{"compound": "Au4CuBi4", "space_group": "I-42m", "method": "r2SCAN+D3(BJ)+SOC", "unit cell volume (18 atoms) [Å³]": 426.3}
{"compound": "In2SeS", "space_group": "#31", "method": "PBEsol", "unit cell volume [Å³]": 194.2, "number of atoms in the cell": 8, "volume per atom [Å³]": 24.27}
{"compound": "AuPbSb", "space_group": "F-43m", "method": "LDA", "unit cell volume (12 atoms) [Å³]": 310.7}
{"compound": "Hf3TiS8", "space_group": "#166", "method": "HSE06+D3", "unit cell volume (hexagonal axes) [Å³]": 805.3, "number of atoms in the cell": 36}
{"compound": "L12 Pt3In", "space_group": "#221", "method": "LDA", "unit cell volume [Å³]": 62.71, "number of formula units Z": 1}
{"compound": "HfZr5Al3N3", "space_group": "Cm", "method": "PET-OMat-S (machine-learned potential)", "unit cell volume [Å³]": 394.3, "number of atoms in the cell": 24}
{"compound": "Cu2InGaSe4", "space_group": "#82", "method": "LDA", "unit cell volume [Å³]": 357.7, "number of formula units Z": 2}
{"compound": "Ba2SrSiCl2", "space_group": "#71", "method": "r2SCAN", "unit cell volume [Å³]": 415.6, "number of atoms in the cell": 12}